{"formula": "CaZn10In", "sg": "Pmmm, #47", "xc": "r2SCAN", "elastic tensor component C11 [GPa]": 162, "elastic tensor component C12 [GPa]": 36.6, "elastic tensor component C13 [GPa]": 31.6, "elastic tensor component C22 [GPa]": 108, "elastic tensor component C23 [GPa]": 54.9, "elastic tensor component C33 [GPa]": 110}
{"formula": "C9H14ClNO4S2", "sg": "P-1", "xc": "r2SCAN+rVV10", "elastic tensor component C11 [GPa]": 28.5, "elastic tensor component C12 [GPa]": 7.7, "elastic tensor component C13 [GPa]": 10.2, "elastic tensor component C22 [GPa]": 26.7, "elastic tensor component C23 [GPa]": 9.1, "elastic tensor component C33 [GPa]": 18.1}